Co2RhO6 [P-31m] was studied in DFT-r2SCAN, where its volume of the conventional unit cell equals 96.12 Å³ and its number of atoms in the cell equals 9.
monoclinic Ba<sub>2</sub>LaAgHf<sub>4</sub>O<sub>12</sub> [Pm] was studied in DFT-r2SCAN, where its unit-cell volume equals 279.8 Å³ and its number of formula units Z equals 1.
Within PET-OMat-S (machine-learned potential), trigonal TaMoCN [P3m1] is found to have a unit cell volume (12 atoms) of 129.2 Å³ and a volume per atom of 10.77 Å³.
Within DFT-PBE, ZrTaN2 [P-6m2] is found to have a unit cell volume of 45.44 Å³ and a number of formula units Z of 1.